RbNaIn2Br4 [P2/m] by r2SCAN+rVV10 => me* (DOS) 0.86 mₑ, conduction-band effective DOS at 300 K 2e+19 cm^-3, gap to the next-higher conduction band 0.52 eV, effective hole mass 2.2 mₑ, mdh* 3.1 mₑ, valence-band effective DOS at 300 K 1.4e+20 cm^-3